At the r²SCAN+rVV10 level, 1T-ZrS2 [P-3m1] (at 300 K) shows a median speed (heat carriers along the best direction) of 3.1 km/s and a median lifetime (heat carriers along the best direction) of 17 ps.
According to r2SCAN, Y3Sb5O12 [I-43m, cubic] (at T = 300 K) has a median speed (heat carriers) of 2.5 km/s.
According to r²SCAN+rVV10, MoSeS [P-3m1] (at 300 K) has a median speed (heat carriers along the best direction) of 2.9 km/s and a median lifetime (heat carriers along the best direction) of 30 ps.
According to r²SCAN+rVV10, BaAu2SnSeS3 [P1, triclinic] (at T = 300 K) has a median speed (heat carriers along the worst direction) of 0.86 km/s and a median lifetime (heat carriers along the worst direction) of 12 ps.